ThZn<sub>4</sub> [I4/mmm]; GGA-PBEsol; density of states within about 0.2 eV of the Fermi level: 0.538 states/eV per atom
Rb<sub>3</sub>Al<sub>2</sub>As<sub>3</sub> [P2<sub>1</sub>/m]; r2SCAN+rVV10; electron density of states mass: 0.32 m_e; effective density of conduction states at 300 K: 4.5e+18 per cm³; distance to the next conduction band: 0.15 eV; hole mass: 1.4 m_e; hole density of states mass: 2.3 m_e; effective density of valence states at 300 K: 8.9e+19 per cm³
UIBr<sub>6</sub> [C2/m]; r2SCAN+rVV10; electron mass (normal to the ab plane): 1.1 m_e; electron mass (along a): 4.9 m_e
cubic CdF<sub>2</sub>(111) grown on cubic AlP(111)B, fit 3; r2SCAN+rVV10; work of separation: 1.38 J/m²; shortest distance across: 1.79 Å; interface dipole: -0.481 eV